Task: estimate the r2SCAN+U result for YMnTeO6 in C2/c.
Answer: CBM effective mass 16.00 m_e